β-Al9Mn3Si, Cr dopant on a Mn site, 1/6 substitution by DFT-LDA (remark: doubtful: the moment doesn't fit the electron count, so bands are partly filled on this k-mesh) -> cell spin magnetic moment 3.592 μ_B, maximum local spin moment 1.043 μ_B
Cs2Mn3Se4 (space group Ibam), Bi substituting for Mn (site 1 of 2), 1 in 12 by DFT-LDA (remark: not the ground state) -> cell spin magnetic moment 54 μ_B, maximum local spin moment 4.761 μ_B
KNdW2O8 (space group C2/m), neutral O vacancy (site 4 of 5), 24-atom cell by PBEsol+SOC (remark: doubtful) -> cell spin magnetic moment 7.427 μ_B, maximum local spin moment 2.994 μ_B, max. abs. orbital moment on a single atom 2.046 μ_B
triclinic Ga8TeSe5S2 (space group No. 1), Cd dopant on a Ga site (site 6 of 8), 1/16 substitution by r2SCAN+D3(BJ) (remark: doubtful: the moment doesn't fit the electron count, so bands are partly filled on this k-mesh) -> cell spin magnetic moment 0.557 μ_B, maximum local spin moment 0.033 μ_B
monoclinic BiSrO2Cl (space group No. 11), neutral vacant Cl site, 30-atom supercell by r2SCAN+D3(BJ) -> cell spin magnetic moment 1 μ_B, maximum local spin moment 0.032 μ_B
monoclinic Fe2MgO4 (space group No. 10), Mn dopant on a Fe site, 1/8 substitution by revPBE0 -> cell spin magnetic moment 1 μ_B, maximum local spin moment 3.997 μ_B
orthorhombic AlLiSi2O6 (space group No. 21), neutral native Al interstitial, 40-atom supercell by DFT (PBEsol) -> cell spin magnetic moment 1 μ_B, maximum local spin moment 0.055 μ_B
trigonal AlAgS2 (space group No. 156), Bi dopant on an Ag site, 1/9 substitution by rSCAN -> cell spin magnetic moment 2 μ_B, maximum local spin moment 0.752 μ_B
Bi2CaS4, neutral vacant Bi site in a sheet, 28-atom supercell by r2SCAN meta-GGA -> cell spin magnetic moment 1 μ_B, maximum local spin moment 0.300 μ_B
stannite SnHgCu2Te4, Bi dopant on a Sn site, 1/4 substitution by PBEsol+D3 (remark: doubtful) -> cell spin magnetic moment 0.013 μ_B, maximum local spin moment 0.001 μ_B
Cs2ZnS2 (space group Ibam), Ba substituting for Cs, 1 in 12 by SOGGA (remark: doubtful: the moment doesn't fit the electron count, so bands are partly filled on this k-mesh) -> cell spin magnetic moment 0.816 μ_B, maximum local spin moment 0.046 μ_B
monoclinic Ga4CaO7 (space group No. 15), Cu dopant on a Ga site (site 2 of 2), 1/8 substitution by vdW-DF2 -> cell spin magnetic moment 2 μ_B, maximum local spin moment 0.875 μ_B
monoclinic NbAlO4, Fe dopant on an Al site, 25% Fe doping by r2SCAN+rVV10 -> cell spin magnetic moment 5 μ_B, maximum local spin moment 3.993 μ_B
NbS2Br2, Te dopant on a Br site in a sheet, 1/12 substitution by WC -> cell spin magnetic moment 1 μ_B, maximum local spin moment 0.623 μ_B
rhombohedral La3SO3 (space group No. 148), As dopant on a S site, 1/4 substitution by r2SCAN meta-GGA -> cell spin magnetic moment 1 μ_B, maximum local spin moment 0.022 μ_B
triclinic Al2Fe3Si3 (space group No. 2), Ta dopant on a Fe site (12-fold site), 1/12 substitution by DFT (PBEsol) -> cell spin magnetic moment 1 μ_B, maximum local spin moment 0.419 μ_B